Compound & Symmetry & Method & Mean energy of a set of vacancies [eV] \\
\hline
IrLa$_5$Sb$_2$ & #62 & DFT (r2SCAN) & 0.98 \\
Zn$_3$Y$_2$ & #63 & DFT (r2SCAN) & 1.55 \\